We ran DFT (r2SCAN) on cubic UPbRb2O6 in Fm-3m and found that its calculated smallest direct gap including spin–orbit coupling (SOC) is 1.74 eV.
When triclinic GaAgI2Br2 in P1 is calculated with r²SCAN+rVV10, the calculated smallest direct gap including spin–orbit coupling (SOC) is 2.70 eV.
We ran DFT (r2SCAN) on BaSnGeO5 in C2/c and found that its calculated smallest direct gap including spin–orbit coupling (SOC) is 3.12 eV.
We ran r²SCAN+rVV10 on monoclinic C7H15NaO7Te in P21 and found that its calculated smallest direct gap including spin–orbit coupling (SOC) is 3.83 eV.